Ni4Zn3Ge (Im-3m) / r2SCAN / magnetic moment: 0.00 μB/formula unit
trigonal CuSbSe<sub>2</sub> (copper antimony diselenide) (P-3m1) / r2SCAN+rVV10 / total spin moment per formula unit: 0.00 μB
triclinic NbSe<sub>2</sub>Br<sub>2</sub> (P-1) / r2SCAN+rVV10 / total magnetic moment per formula unit: 0.00 μB
orthorhombic Rh<sub>2</sub>IrSn<sub>3</sub> (Amm2) / r2SCAN / total magnetic moment per formula unit: 0.00 μB